Computed values

We ran rVV10 on HfPtSe2Te2 (Pm) and found that its lowest zone-centre optic mode frequency (negative when imaginary) is 49.24 cm-1. When chalcopyrite CuGaSe2 (I-42d) (+0.5% biaxial strain in the (100) plane) is calculated with PBEsol, the lowest zone-centre optic mode frequency (negative when imaginary) is 63.72 cm-1. When LaIrGa5 (P4/mmm) is calculated with GAM, the lowest zone-centre optic mode frequency (negative when imaginary) is 87.87 cm-1. We ran PBEsol on InGa3AsBi3 (Amm2) (on the lattice of InAl3AsBi3) and found that its lowest zone-centre optic mode frequency (negative when imaginary) is 26.50 cm-1. We ran r2SCAN+D3(BJ) on CH4 (C2/c) (at 8 GPa) and found that its lowest zone-centre optic mode frequency (negative when imaginary) is 155.5 cm-1. We ran MACE-MPA-0 (machine-learned potential) on MoRu3 (P63/mmc) and found that its lowest zone-centre optic mode frequency (negative when imaginary) is 112.0 cm-1. We ran PBEsol on Sc4AsSe3 (Cmmm) (+1% biaxial strain in the (001) plane) and found that its lowest zone-centre optic mode frequency (negative when imaginary) is 83.06 cm-1. When TaC (Cmcm) is calculated with PET-MAD-S 1.6 (machine-learned potential), the lowest zone-centre optic mode frequency (negative when imaginary) is 137.1 cm-1.